First-principles data

Crystal  Symmetry  Functional  Remark  Result
RuFeNiAl  F-43m  PBE  -  volume of the conventional unit cell (Z = 4) 203.6 Å³; volume per atom 12.72 Å³
AlTa  P4/nmm, #129  BLYP  -  volume of the unit cell (Z = 2) 72.40 Å³
Ta2Se3  P21/m  r²SCAN+SOC  -  volume of the unit cell 203.5 Å³; number of atoms in the cell 10
In16SSe11  Pm, #6  SevenNet-0 (machine-learned potential)  doubtful: it relaxed to a cell whose proportions differ from the given one's by over 8%  conventional cell volume (28 atoms) 819.7 Å³